Calculated properties

Al2O3(CO2) in P63/mmc | r2SCAN+rVV10 | mean atomic volume: 11.3 Å³ per atom
tetragonal La2Y2CBi2 in I4/mmm | r2SCAN+rVV10 | mean atomic volume: 28.4 Å³ per atom
orthorhombic Zr4TiVN6 in Amm2 | DFT (PBEsol) | mean atomic volume: 10.8 Å³ per atom
Y2Au2Ga in Cmmm | HSEsol | mean atomic volume: 21.6 Å³ per atom